| crystal | symmetry | theory | result |
|---|---|---|---|
| Y4Co | Fdd2 | r²SCAN | energy above hull (E_hull) 69 meV atom⁻¹; cohesive energy Ec 4.22 eV atom⁻¹; density of states at the Fermi level 0.93 per eV per atom; bare electronic specific heat coefficient γ 11.00 mJ/(mol K²); calculated density 4.67 g/cm^3 |
| Rb3Ag2SnCl9 | P-3m1 | r2SCAN+rVV10 | energy above hull (E_hull) 49 meV atom⁻¹; cohesive energy Ec 3.14 eV atom⁻¹; density of states at the Fermi level 0.06 per eV per atom; bare electronic specific heat coefficient γ 2.0 mJ/(mol K²); calculated density 3.63 g/cm^3; SOC-corrected formation energy -1.535 eV atom⁻¹ |
| Sc7GaS5 | Cmcm, orthorhombic | r²SCAN | energy above hull (E_hull) 5 meV atom⁻¹; cohesive energy Ec 5.29 eV atom⁻¹; density of states at the Fermi level 0.60 per eV per atom; bare electronic specific heat coefficient γ 18.2 mJ/(mol K²); calculated density 3.73 g/cm^3 |
| Sc2HfB6 | P6/mmm, hexagonal | r²SCAN | energy above hull (E_hull) 0.0 meV atom⁻¹; cohesive energy Ec 6.70 eV atom⁻¹; density of states at the Fermi level 0.24 per eV per atom; bare electronic specific heat coefficient γ 5.04 mJ/(mol K²); calculated density 6.17 g/cm^3; SOC-corrected formation energy -0.969 eV atom⁻¹ |
| BaAgAu3 | Cmcm, orthorhombic | r²SCAN | energy above hull (E_hull) 49 meV atom⁻¹; cohesive energy Ec 3.51 eV atom⁻¹; density of states at the Fermi level 0.16 per eV per atom; bare electronic specific heat coefficient γ 1.85 mJ/(mol K²); calculated density 11.34 g/cm^3; SOC-corrected formation energy -0.462 eV atom⁻¹ |
| YMgZn10 | Pmmm, orthorhombic | r²SCAN | energy above hull (E_hull) 56 meV atom⁻¹; cohesive energy Ec 1.91 eV atom⁻¹; density of states at the Fermi level 0.25 per eV per atom; bare electronic specific heat coefficient γ 7.2 mJ/(mol K²); calculated density 6.54 g/cm^3 |
| MoRu3 | Pmm2 | r²SCAN | energy above hull (E_hull) 36 meV atom⁻¹; cohesive energy Ec 6.14 eV atom⁻¹; density of states at the Fermi level 0.91 per eV per atom; bare electronic specific heat coefficient γ 8.60 mJ/(mol K²); calculated density 11.85 g/cm^3 |
| ScHf2Co3 | P4/mmm | r²SCAN | energy above hull (E_hull) 0.0 meV atom⁻¹; cohesive energy Ec 5.55 eV atom⁻¹; density of states at the Fermi level 0.36 per eV per atom; bare electronic specific heat coefficient γ 5.04 mJ/(mol K²); calculated density 10.13 g/cm^3; SOC-corrected formation energy -0.407 eV atom⁻¹ |
| RhPt2 | P-3m1, trigonal | r²SCAN | energy above hull (E_hull) 17 meV atom⁻¹; cohesive energy Ec 5.61 eV atom⁻¹; density of states at the Fermi level 1.17 per eV per atom; bare electronic specific heat coefficient γ 8.25 mJ/(mol K²); calculated density 18.31 g/cm^3; SOC-corrected formation energy -0.012 eV atom⁻¹ |
| Ta3Fe4Ga | R-3m, rhombohedral | r²SCAN | energy above hull (E_hull) 77 meV atom⁻¹; cohesive energy Ec 5.78 eV atom⁻¹; density of states at the Fermi level 0.40 per eV per atom; bare electronic specific heat coefficient γ 7.52 mJ/(mol K²); calculated density 12.62 g/cm^3; SOC-corrected formation energy -0.112 eV atom⁻¹ |
| Sr3Ca4Zn | P4/mmm, tetragonal | r²SCAN | energy above hull (E_hull) 41 meV atom⁻¹; cohesive energy Ec 1.93 eV atom⁻¹; density of states at the Fermi level 0.75 per eV per atom; bare electronic specific heat coefficient γ 14.24 mJ/(mol K²); calculated density 2.38 g/cm^3 |
| Cu6AuSi | Amm2 | r²SCAN | energy above hull (E_hull) 58 meV atom⁻¹; cohesive energy Ec 3.94 eV atom⁻¹; density of states at the Fermi level 0.27 per eV per atom; bare electronic specific heat coefficient γ 5.12 mJ/(mol K²); calculated density 10.16 g/cm^3; SOC-corrected formation energy -0.017 eV atom⁻¹ |